## MgS in P42/mnm
MACE-MPA-0 (machine-learned potential) results
unit cell volume: 195.2 Å³
number of formula units Z: 4
volume per atom: 24.41 Å³

## W2TaMo3 in P4mm
LDA results
unit cell volume (6 atoms): 92.81 Å³

## YFeAl in R-3m
r2SCAN results
volume of the conventional unit cell (hexagonal axes): 998.5 Å³
number of atoms in the cell: 54

## orthorhombic BiPbBaSb in Pmmm, orthorhombic
optB86b-vdW results
conventional cell volume (4 atoms): 129.5 Å³
volume per atom: 32.37 Å³

## monoclinic In5AlNAs5 in Pm, monoclinic
PBEsol results
cell volume V: 293.8 Å³
number of formula units Z: 1

## Ti3ZnAl2 in P4/mmm
r2SCAN results
unit-cell volume: 94.45 Å³
number of formula units Z: 1

## rhombohedral InSbO3 in R3m, rhombohedral
r2SCAN results
volume of the unit cell (hexagonal axes): 237.4 Å³
number of atoms in the cell: 15

## orthorhombic VIBr2 in Cmcm, orthorhombic
r2SCAN+rVV10 results
unit cell volume (Z = 4): 490.7 Å³

## tetragonal CuLaSrO4 in I4mm, tetragonal
r2SCAN results
unit cell volume: 183.5 Å³
number of atoms in the cell: 14

## rhombohedral Y2B in R-3m, rhombohedral
PBEsol+U results
volume of the conventional unit cell (hexagonal axes, 9 atoms): 217.0 Å³

## hexagonal LaCsS2 in P6_3/mmc, hexagonal
r2SCAN+rVV10 results
cell volume V: 259.7 Å³
number of formula units Z: 2

## cubic AlCoMnTa in F-43m, cubic
r2SCAN results
volume of the unit cell: 205.2 Å³
number of formula units Z: 4

## monoclinic Sn2BaBr6 in P2_1/c, monoclinic
HSE06+D3 results
cell volume: 1119 Å³
number of formula units Z: 4

## monoclinic In2MgGeN4 in Pc, monoclinic
r2SCANh results
cell volume: 214.6 Å³
number of formula units Z: 2
volume per atom: 13.41 Å³

## tetragonal MgCa2Se3 in I4/mmm, tetragonal
HSEsol results
volume of the conventional unit cell: 285.1 Å³
number of atoms in the cell: 12
volume per atom: 23.76 Å³

## La3B2C2O2 in C2/m
MACE-MPA-0 (machine-learned potential) results
cell volume V (Z = 2): 272.0 Å³

## monoclinic C14H2F10N2 in P2_1/c, monoclinic
r2SCAN+rVV10 results
cell volume (56 atoms): 633.4 Å³

## cubic CoMoSi in F-43m, cubic
PBE results
unit-cell volume (Z = 4): 170.6 Å³

## orthorhombic Ag6ScCa5 in Cmmm, orthorhombic
r2SCAN results
unit cell volume: 576.7 Å³
number of formula units Z: 2
volume per atom: 24.03 Å³

## orthorhombic tantalum pentoxide in Pmmn, orthorhombic
PBE results
cell volume V: 194.3 Å³
number of formula units Z: 2

## tetragonal InAlO2 in I4mm, tetragonal
HISS results
volume of the conventional unit cell (8 atoms): 118.2 Å³

## rhombohedral Ge6SiC3 in R3m, rhombohedral
rev-vdW-DF2 results
volume of the unit cell (hexagonal axes): 482.4 Å³
number of formula units Z: 3
volume per atom: 16.08 Å³

## ScAgCu4 in F-43m
PBEsol results
unit-cell volume: 326.4 Å³
number of formula units Z: 4

## AgAl2O3I in Cm
PBEsol results
cell volume (Z = 2): 219.8 Å³

## monoclinic AgScCaSrTe4 in P2/m, monoclinic
PET-OMAD-S (machine-learned potential) results
unit cell volume: 234.1 Å³
number of formula units Z: 1
volume per atom: 29.26 Å³

## MnPdZnGa in F-43m
r2SCAN results
unit cell volume (Z = 4): 229.3 Å³
volume per atom: 14.33 Å³

## rhombohedral Bi9Sb4As3 in R-3m, rhombohedral
r2SCAN+rVV10 results
unit cell volume (hexagonal axes, 48 atoms): 1440 Å³

## orthorhombic FeLa3O6 in Cmc2_1, orthorhombic
PBEsol results
volume of the conventional unit cell: 616.6 Å³
number of formula units Z: 4

## rhombohedral Tl5Mg2Li in R-3m, rhombohedral
r2SCAN results
unit cell volume (hexagonal axes, Z = 3): 614.6 Å³

## hexagonal GaMnSm3S7 in P6_3, hexagonal
r2SCAN results
cell volume V: 518.9 Å³
number of formula units Z: 2

## tetragonal iron antimonate in I4_1md, tetragonal
PBE0 results
cell volume: 263.8 Å³
number of atoms in the cell: 24

## rhombohedral Bi2Ag3K3 in R-3m, rhombohedral
PBEsol results
unit cell volume (hexagonal axes): 740.2 Å³
number of formula units Z: 3